| Compound | Space group | Functional | Result |
|---|---|---|---|
| Zn9Y3Ge2 | Immm | DFT-r2SCAN | interband ε2 at 0.5 eV 65; interband ε2 at 0.75 eV 48; interband ε2 at 1 eV 45; interband ε2 at 1.25 eV 34; interband ε2 at 1.5 eV 28; interband ε2 at 2 eV 23 |
| Fe2AgTlI8 | C2/m | r2SCAN+U+rVV10 | Curie–Weiss temperature -113 K |